Simulation summary

crystal  space group  system  functional  remark  result  experiment
amorphous Ti58Nb19Al14La9 oxide  -  -  r²SCAN+rVV10  a learned potential made the glass  S_vib at room temperature 2.10 k_B per atom; vibrational zero-point energy 74.8 meV atom⁻¹  -
monoclinic GaCdCuS₃  Cm  -  r²SCAN, harmonic, at constant volume  -  harmonic vibrational heat capacity at 298 K calculated with r2SCAN 136.2 J/(mol K)  -
tetragonal BiOF  I4̄  -  r²SCAN, harmonic, at constant volume  -  harmonic vibrational heat capacity at 298 K calculated with r2SCAN 65.4 J/(mol K)  -
orthorhombic Rh₂W  Cmcm  -  PBEsol+DMFT  -  γ_el 4.602 mJ/(mol K²)  -
cubic ZnNi₄Sc  F4̄3m  (001) in-plane biaxial strain of -0.75%  PBEsol+DMFT  -  γ_el 12.180 mJ/(mol K²)  -
tetragonal In₂Cu₅Ni  P4/mmm  -  DFT (r2SCAN)  -  distance to the convex hull 82 meV atom⁻¹; cohesive energy E_c 3.61 eV per atom; density of states at the Fermi energy 0.36 per eV per atom; unrenormalized Sommerfeld coefficient γ_0 6.72 mJ/(mol K²); theoretical density 9.26 g/cm3  -
Cd3MgTe4  P-4m2  -  PET-OMAD-S (machine-learned potential)  -  lowest zone-center optical phonon frequency (negative if imaginary) 30.95 cm^-1; direction-averaged CLTE at room temperature 5.465 ppm/K; Gruneisen gamma at room temperature 0.540; C_p at room temperature 193.68 J/(mol K); S at 298.15 K 364.40 J/(mol K)  -
cubic Hf₄GaS₈  F4̄3m  -  DFT (r2SCAN)  -  distance to the convex hull 85 meV atom⁻¹; cohesive energy E_c 5.57 eV per atom; density of states at the Fermi energy 0.41 per eV per atom; unrenormalized Sommerfeld coefficient γ_0 12.5 mJ/(mol K²); theoretical density 6.13 g/cm3; formation energy with SOC -1.577 eV per atom  -
tetragonal Sn₄PdIr₃Sr₂  P4̄m2  -  DFT (r2SCAN)  -  distance to the convex hull 12 meV atom⁻¹; cohesive energy E_c 4.79 eV per atom; density of states at the Fermi energy 0.66 per eV per atom; unrenormalized Sommerfeld coefficient γ_0 15.5 mJ/(mol K²); theoretical density 9.80 g/cm3; formation energy with SOC -0.561 eV per atom  -
orthorhombic GaCo₅Y₅  Cmcm  -  DFT (r2SCAN)  -  distance to the convex hull 51 meV atom⁻¹; cohesive energy E_c 4.47 eV per atom; density of states at the Fermi energy 0.61 per eV per atom; unrenormalized Sommerfeld coefficient γ_0 15.7 mJ/(mol K²); theoretical density 6.16 g/cm3  -
cubic NbZr  Pm3̄m  -  PBEsol+DMFT  -  γ_el 11.930 mJ/(mol K²)  Nb0.5Zr0.5 (alloy, bcc, Im-3m): Sommerfeld coefficient 8.3 mJ/(mol K²)
DyPd2Ge2  I4/mmm  -  DFT (r2SCAN)  -  distance to the convex hull 0.0 meV atom⁻¹; density of states at the Fermi energy 0.46 per eV per atom; unrenormalized Sommerfeld coefficient γ_0 5.40 mJ/(mol K²); theoretical density 9.56 g/cm3  -